Within r2SCAN+rVV10, CsLa3N2O2 (Cm) is found to have a cell volume (Z = 2) of 314.7 Å³ and a volume per atom of 19.67 Å³. P2SnZn (R3m) was studied in r2SCAN+rVV10, where its conventional cell volume (hexagonal axes, 12 atoms) equals 268.7 Å³. AuPtRhSc (Pmmm) was studied in r2SCAN+SOC, where its cell volume V equals 63.59 Å³ and its number of atoms in the cell equals 4. Ba2S4Zr (I4/mmm) was studied in r2SCANh, where its unit-cell volume equals 391.2 Å³, its number of atoms in the cell equals 14 and its volume per atom equals 27.94 Å³. FeRh4ZnSn2 (P4/mmm) was studied in DFT-PBEsol, where its cell volume equals 117.8 Å³, its number of atoms in the cell equals 8 and its volume per atom equals 14.73 Å³. RhRu (P-6m2) was studied in DFT-PBEsol, where its cell volume V (Z = 1) equals 26.80 Å³ and its volume per atom equals 13.40 Å³. Within DFT (r2SCAN), K2NbO6Ta (Fm-3m) is found to have a cell volume V (40 atoms) of 510.6 Å³ and a volume per atom of 12.77 Å³. AlInO6Sc2 (R3) was studied in DFT-PBEsol, where its volume of the conventional unit cell (hexagonal axes) equals 332.0 Å³, its number of formula units Z equals 3 and its volume per atom equals 11.07 Å³. NbSi (Cmcm) was studied in DFT (r2SCAN), where its cell volume (8 atoms) equals 122.8 Å³. Within DFT (r2SCAN), Li2O (I41/amd) is found to have a volume of the unit cell (12 atoms) of 108.5 Å³ and a volume per atom of 9.038 Å³. H7Na3Ru (Imm2) was studied in DFT (r2SCAN), where its unit cell volume equals 221.1 Å³, its number of formula units Z equals 2 and its volume per atom equals 10.05 Å³. HgPb2S6Sn3 (C2/m) was studied in hybrid DFT (HSE06), where its unit-cell volume equals 622.8 Å³ and its number of formula units Z equals 2. SrY3Zn2 (P4/mmm) was studied in PET-OMAD-S (machine-learned potential), where its volume of the unit cell (6 atoms) equals 164.7 Å³. As2C2HfTa3 (P3m1) was studied in MACE-MPA-0 (machine-learned potential), where its volume of the unit cell equals 116.7 Å³ and its number of formula units Z equals 1. Ba2STe (P4/mmm) was studied in PET-OMAD-S+D3(BJ) (machine-learned potential), where its unit cell volume (4 atoms) equals 143.1 Å³. Within PET-OMat-S (machine-learned potential), Al3GaN2As2 (Cmm2) is found to have a cell volume V of 261.0 Å³ and a number of atoms in the cell of 16. Within DFT (r2SCAN), Er4Ge6Rh7 (Im-3m) is found to have a unit cell volume (Z = 2) of 570.9 Å³. Within r2SCAN+rVV10, Bi3CuZr5 (P6_3/mcm) is found to have a volume of the conventional unit cell (Z = 2) of 389.7 Å³. PtCoO2 (R-3m) was studied in vdW-DF, where its cell volume V (hexagonal axes, Z = 3) equals 132.1 Å³. PtRuTi2 (Cmcm) was studied in DFT (r2SCAN), where its unit cell volume equals 241.4 Å³ and its number of formula units Z equals 4. AsCoP (Pmn2_1) was studied in DFT (r2SCAN), where its volume of the conventional unit cell equals 84.78 Å³ and its number of atoms in the cell equals 6. NbTiZr (C2/m) was studied in DFT (r2SCAN), where its cell volume V (Z = 4) equals 234.7 Å³. GdNi5 (P6/mmm) was studied in DFT-PBEsol, where its cell volume equals 78.67 Å³, its number of formula units Z equals 1 and its volume per atom equals 13.11 Å³. Within DFT (r2SCAN), O6PbSc2Ti (R32) is found to have a unit cell volume (hexagonal axes, Z = 3) of 384.5 Å³.